Simulation summary

crystal, space group, method, ΔE_f [eV per atom]
HfMn2CaO6, "R3, No. 146", r2SCAN+U, -2.8